Calculated properties

formula  space group  method  cell volume (hexagonal axes, 18 atoms) [Å³]  volume per atom [Å³]
rhombohedral ZnRh₃Sr₂  R-3m  GGA-PBEsol  334.1  18.56